Compound  Symmetry  Theory  Remark  Result
Ag₂AlO₂  No. 164  DFT-r2SCAN  -  cell volume (Z = 1) 61.30 Å³
MgCd₂Se₂Te  No. 156  DFT-HSE06  -  conventional cell volume (Z = 1) 180.5 Å³
KRbH₂I₄  No. 97  BEEF-vdW  -  unit cell volume 629.5 Å³; number of formula units Z 2
MoRu  No. 123  DFT-r2SCAN  -  unit cell volume 29.14 Å³; number of formula units Z 1
Al4As3Sb  Amm2  GFN1-xTB (tight binding)  -  volume of the unit cell (16 atoms) 361.3 Å³; volume per atom 22.58 Å³
Mg₂CdZnSe₃S  No. 8  PET-OMAD-S (machine-learned potential)  -  volume of the unit cell 395.2 Å³; number of atoms in the cell 16
ZnHgO2  C2/c  DFT-PBEsol  -  volume of the conventional unit cell 209.6 Å³; number of formula units Z 4; volume per atom 13.10 Å³
L12 Ni3Fe  Pm-3m  DFT-r2SCAN  -  unit cell volume (Z = 1) 43.36 Å³; volume per atom 10.84 Å³
Mg₂NbRh₅B₂  No. 127  DFT-r2SCAN  -  volume of the conventional unit cell 266.6 Å³; number of atoms in the cell 20
B33 ZrAl  -  DFT-r2SCAN  -  unit cell volume 157.0 Å³; number of formula units Z 4
perovskite RbCuF₃  No. 140  r2SCAN+U  -  unit cell volume (Z = 4) 283.8 Å³
AgThNSe  P4/nmm  HSEsol  -  unit cell volume (Z = 2) 153.8 Å³
InHf₂Ti  No. 123  DFT-r2SCAN  -  unit cell volume 83.22 Å³; number of atoms in the cell 4
ZnHfO₃  No. 161  MACE-MPA-0 (machine-learned potential)  doubtful  unit cell volume (hexagonal axes) 361.9 Å³; number of formula units Z 6; volume per atom 12.06 Å³
BAl₃C₃  No. 194  PET-MAD-S 1.6 (machine-learned potential)  -  unit-cell volume (Z = 2) 141.1 Å³
PdCuIn2  P4/mmm  DFT-PBEsol  -  unit cell volume (Z = 1) 67.16 Å³; volume per atom 16.79 Å³